First-principles data

orthorhombic Co$_{4}$BaS$_{4}$ in No. 65 | DFT (r2SCAN) | unit cell volume 361.6 Å³ | number of formula units Z 2
LaPO4 in P6222 | r²SCAN+rVV10 | volume of the unit cell 290.2 Å³ | number of atoms in the cell 18 | volume per atom 16.12 Å³
hexagonal ordered In$_{0.5}$Ga$_{0.5}$S in No. 187 | rev-vdW-DF2 | conventional cell volume (8 atoms) 192.1 Å³
vacancy-ordered double perovskite Cs2TeCl6 in Fm-3m | WC | volume of the conventional unit cell 1147 Å³ | number of atoms in the cell 36
RaPdZn in P-6m2 | DFT (r2SCAN) | volume of the conventional unit cell (Z = 1) 84.18 Å³
tetragonal GaPu$_{3}$ in No. 99 | DFT (PBEsol) | unit cell volume (4 atoms) 77.76 Å³
monoclinic NbTaCa$_{2}$O$_{7}$ in No. 8 | r²SCAN+D3(BJ) | unit cell volume 348.5 Å³ | number of atoms in the cell 22 | volume per atom 15.84 Å³
tetragonal ZnBi$_{2}$S$_{4}$ in No. 122 | DFT (PBE) | volume of the conventional unit cell 742.6 Å³ | number of formula units Z 4